When CaZrSb (space group I4/mmm, #139) is calculated with RPA on RPBE's orbitals, for r2SCAN's lowest face, the surface energy γ (RPA) is 0.58 J m⁻².